DFT results

In₂Ga₂N₃As (Cm, no. 8) / PET-OMAD-S (machine-learned potential) / unit-cell volume: 254.1 Å³ / number of atoms in the cell: 16
Zr4Ga2CN (P-3m1) / r2SCAN meta-GGA / unit-cell volume (Z = 1): 132.5 Å³ / volume per atom: 16.56 Å³
CaAs2O6 (P-31m) / r2SCAN meta-GGA / unit-cell volume (Z = 1): 103.4 Å³ / volume per atom: 11.49 Å³
CdIn4As4Se (Cm) / r2SCAN+rVV10 / unit-cell volume (Z = 2): 564.4 Å³
IrO2 (P42/mnm) / DFT (PBE) / unit-cell volume: 65.07 Å³ / number of atoms in the cell: 6
MgCrO₄ (I4₁/amd, no. 141) / r2SCAN meta-GGA / unit-cell volume: 270.1 Å³ / number of formula units Z: 4
CaGe₆N₈ (Imm2, no. 44) / DFT (PBEsol) / unit-cell volume: 407.7 Å³ / number of atoms in the cell: 30
SnGe₂Te₃ (P3̄m1, no. 164) / r2SCAN meta-GGA / unit-cell volume (6 atoms): 170.4 Å³